Calculated properties

When Cs2Ni(SO4)2·6H2O in P21/c is calculated with r²SCAN+U, the shear modulus is 9.9 GPa, the Young's modulus is 26.5 GPa, the Poisson ratio is 0.34, the density is 2.90 g/cm³, the hydrostatic bulk modulus is 28.1 GPa and the universal anisotropy index is 0.97.
When C18H18O6Zn in No. 5 is calculated with r²SCAN+rVV10, the shear modulus is 6.9 GPa, the Young's modulus is 17.9 GPa, the Poisson ratio is 0.30, the density is 1.67 g/cm³, the hydrostatic bulk modulus is 14.2 GPa and the universal anisotropy index is 2.4.
When GdRuB2 in Pnma is calculated with DFT (r2SCAN), the shear modulus is 110 GPa, the Young's modulus is 276 GPa, the Poisson ratio is 0.25, the density is 9.20 g/cm³, the hydrostatic bulk modulus is 182 GPa and the universal anisotropy index is 0.12.
We ran DFT (r2SCAN) on La2Ni4RhGe3 in No. 115 and found that its shear modulus is 36.0 GPa, its Young's modulus is 98.8 GPa, its Poisson ratio is 0.37, its density is 8.16 g/cm³, its hydrostatic bulk modulus is 127 GPa and its universal anisotropy index is 0.81.
We ran DFT (r2SCAN) on Pt7CuBi2Sb2 in No. 139 and found that its shear modulus is 40.8 GPa, its Young's modulus is 111 GPa, its Poisson ratio is 0.36, its density is 14 g/cm³, its hydrostatic bulk modulus is 127 GPa and its universal anisotropy index is 0.44.
When CsPrZnTe3 in Cmcm is calculated with r²SCAN+rVV10, the shear modulus is 11.8 GPa, the Young's modulus is 29.9 GPa, the Poisson ratio is 0.26, the density is 5.33 g/cm³, the hydrostatic bulk modulus is 19.6 GPa and the universal anisotropy index is 2.7. Experiment gives it a density of 5.379 g/cm³ (orthorhombic, 153 K, calculated from X-ray cell).
We ran DFT (r2SCAN) on Ca3Au2Sb in No. 164 and found that its shear modulus is 21.5 GPa, its Young's modulus is 55.6 GPa, its Poisson ratio is 0.29, its density is 6.87 g/cm³, its hydrostatic bulk modulus is 43.1 GPa and its universal anisotropy index is 0.43.
When TiMnAl in No. 63 is calculated with DFT (r2SCAN), the shear modulus is 78 GPa and the Young's modulus is 180 GPa.
When La6Sn3N2 in No. 139 is calculated with DFT (r2SCAN), the shear modulus is 29 GPa and the Young's modulus is 74 GPa.
We ran DFT (r2SCAN) on Sc5Bi3 in Pnma and found that its shear modulus is 36.0 GPa, its Young's modulus is 91.9 GPa, its Poisson ratio is 0.28, its density is 7.16 g/cm³, its hydrostatic bulk modulus is 68.5 GPa and its universal anisotropy index is 0.02.
We ran DFT (r2SCAN) on wurtzite cadmium monoxide and found that its shear modulus is 15 GPa and its Young's modulus is 44 GPa.
When Cu6PS5Br in No. 161 is calculated with DFT (r2SCAN), the shear modulus is 31.3 GPa, the Young's modulus is 82.5 GPa, the Poisson ratio is 0.32, the density is 4.82 g/cm³, the hydrostatic bulk modulus is 75.2 GPa and the universal anisotropy index is 0.12. In the lab, Cu6PS5Br (F-43m) shows a density of 4.68 g/cm³ (298 K).